First-principles data

compound, space group, method, volume of the conventional unit cell [Å³], number of formula units Z
trigonal Ga₃NAs₂, P3m1, DFT (PBEsol), 112.3, 1